formula & space group & case & functional & size of cubic forces relative to harmonic forces in per cent for classical thermal motion & % of heat-carrying phonon scattering from 4ph processes & percentage contribution of tunneling to thermal conductivity \\
\hline
In$_{2}$Te$_{2}$S & Imm2, orthorhombic & T = 600 K & r²SCAN+rVV10 & 28 & 32 & 6 \\
BaCa2V2O8 & R-3 & at 300 K & r2SCAN & 15 & 13 & 18 \\
Sr2P2TeO9 & P-1 & at 600 K & r2SCAN & 19 & 26 & 52 \\
LuTiO3Cl & C2/m & at 300 K & r2SCAN & 14 & 6 & 10 \\